DFT results

Calculations on PrZn₂ (Imma) with DFT (r2SCAN) yield a unit cell volume of 258.1 Å³, a number of formula units Z of 4 and a volume per atom of 21.51 Å³.
With vdW-DF-cx, we obtain for Sc4Te3SeS3 (C2) a unit cell volume (22 atoms) of 522.2 Å³ and a volume per atom of 23.74 Å³.